Computed values

When Cu5 Ga2 Sr1 (Immm) is calculated with DFT-r2SCAN, the ε_2^inter(0.5 eV) is 90, the ε_2^inter(0.75 eV) is 48, the ε_2^inter(1 eV) is 42, the ε_2^inter(1.25 eV) is 35, the ε_2^inter(1.5 eV) is 24 and the ε_2^inter(2 eV) is 7.7.
We ran DFT-r2SCAN on Ni1 Sc1 Si3 (Cmmm) and found that its formation enthalpy is -0.64 eV/atom.
When Am1 Eu1 O6 V1 Zr1 (Cm) is calculated with DFT-HSE06, the calculated minimum direct band gap is 0.37 eV.
We ran r2SCAN with HSE06 band edges on a Ca self-interstitial in ordered Sr₀.₅Ca₀.₅F₂ (R3̄m) (at the allowed chemical potentials that minimize its formation energy) (remark: further charges may be stable) and found that its defect formation energy of the +2 charge state for E_F at the valence band edge is -11.39 eV, its defect formation energy of the +1 charge state for E_F at the valence band edge is -3.34 eV and its defect formation energy of the 0 charge state for E_F at the valence band edge is 5.12 eV.
We ran DFT-PBEsol on Mg1 Ni1 (R3̄m) and found that its ρ_0 × λ (∥ c) is 8.511 10⁻¹⁶ Ω m².
We ran DFT-r2SCAN on Sc4Pt2CuAu (R-3m) and found that its ρλ product along the least favorable axis is 11.7 ×10⁻¹⁶ Ω m².
We ran DFT-r2SCAN on Co4 Mn1 Zn2 (Cmmm) and found that its mean net atomic charge of Mn from Bader analysis is 0.45 e, its mean net atomic charge of Co from Bader analysis is -0.14 e and its mean net atomic charge of Zn from Bader analysis is 0.06 e.
We ran r2SCAN+D3(BJ)-ATM on In1 La1 O1 Se2 (Aem2) and found that its formation enthalpy is -2.07 eV/atom.
We ran HSE06 with spin–orbit coupling on the In₀.₈₇₅Ga₀.₁₂₅As₀.₆₂₅Sb₀.₃₇₅/InAlSb (In content 50%) heterojunction, pseudomorphic on InP₀.₃₇₅Sb₀.₆₂₅(001) (remark: a layer has next to no gap) and found that its conduction band discontinuity ΔE_c (positive if higher in In₀.₅Al₀.₅Sb) is 1.140 eV, its valence band discontinuity ΔE_v (positive if higher in In₀.₈₇₅Ga₀.₁₂₅As₀.₆₂₅Sb₀.₃₇₅) is -0.021 eV, its calculated E_g(In₀.₈₇₅Ga₀.₁₂₅As₀.₆₂₅Sb₀.₃₇₅) is -0.084 eV and its calculated E_g(In₀.₅Al₀.₅Sb) is 1.035 eV.
When Br8 Ce1 Rb1 Zn2 (R3̄) is calculated with r2SCAN+U, the net magnetization is 0.08 μB per atom.
We ran r2SCAN+rVV10 on Bi1 In2 Se4 (Imma) and found that its unscreened free-electron (Drude) plasma energy is 3.11 eV, its minimum principal-axis bare plasma energy ħω_p,min is 2.71 eV, its lowest plasmon energy is 1.08 eV, its photon-energy span of the clear window above the plasmon is 0.00 eV, its absorptance averaged over the solar spectrum in the opaque limit is 67 % and its T_lum (film thickness 10 nm) is 50 %.
When C₂H₄F₂O₆Pb₂S₂ (C2/c) is calculated with r2SCAN+rVV10, the hole mass along the b-axis is 1.8 m0 and the hole eff. mass (c direction) is 2.1 m0.
When Mo8 Nb1 W2 (C2/m) is calculated with DFT-r2SCAN, the Mo–Mo nearest-neighbor distance is 2.71 Å, the first-neighbor distance r(W–Mo) is 2.73 Å and the first-neighbor distance r(Nb–Mo) is 2.75 Å.
We ran DFT-r2SCAN on CaYGa2Al2 (P-3m1) and found that its K_0 is 60 GPa.
We ran r2SCAN+U on BaCuP2O7 (P-1) and found that its first-neighbor distance r(P–O) is 1.49 Å, its first-neighbor distance r(Cu–O) is 1.95 Å and its first-neighbor distance r(Ba–O) is 2.70 Å.
We ran DFT-r2SCAN on YCrS3 (Pnma) and found that its average self-force constant of Y is 125 N/m, its average self-force constant of Cr is 161 N/m and its average self-force constant of S is 128 N/m.
We ran DFT-PBEsol on Ba1 Bi1 S3 (Pm3̄m) and found that its mean atomic volume is 27.7 Å³/atom.
When Rh7 Zr1 (Fm3̄m) is calculated with DFT-r2SCAN, the formation enthalpy is -0.37 eV/atom.
We ran r2SCAN+rVV10 on Ag2 Br5 Pt1 (Cmcm) and found that its PDOS(E_F) of silver 4d orbitals per eV per atom of Ag is 0.004, its PDOS(E_F) of platinum 5d orbitals per eV per atom of Pt is 0.20 and its PDOS(E_F) of bromine 4p orbitals per eV per atom of Br is 0.049.
When As1 H1 Li2 Sr1 (Cmcm) is calculated with DFT-r2SCAN, the electron effective mass along a is 0.62 m0, the electron effective mass along c is 0.67 m0 and the electron effective mass along the b axis is 1.6 m0.
When H1 Rb1 S1 (P2₁/m) is calculated with DFT-r2SCAN, the shear modulus of elasticity is 6 GPa and the elastic modulus is 15 GPa.
We ran DFT-HSE06 on a (110)-oriented surface of B2 Cu1 O16 S4 (P1̄) (O-terminated, with O, SO (out of SO₂), O (out of SO₂), O, B, S and 2 O beneath, from the bulk band edges) and found that its E_vac − E_VBM is 10.95 eV.
We ran GW (G0W0@r2SCAN) on Ba1 F1 Se1 (C2/m) and found that its calculated minimum direct band gap is 4.07 eV, its quasiparticle renormalization factor Z at the VBM is 0.80, its Z factor at the conduction band edge is 0.81, its calculated E_g (with SOC) is 4.00 eV and its calculated min. direct gap (incl. SOC) is 4.05 eV.
When CaCoP (P4/nmm) is calculated with r2SCAN+rVV10, the first-neighbor distance r(Co–P) is 2.21 Å and the first-neighbor distance r(Ca–P) is 2.93 Å.